crystal	space group	functional	depth of absorption at 30.4 nm by TDDFT [nm]	depth of absorption at 58.4 nm by TDDFT [nm]	reflectance at 30.4 nm by TDDFT [%]	reflectance at 58.4 nm by TDDFT [%]
Ga5Ir6Mn	Immm	r²SCAN	12.9	7.4	1.63	16.8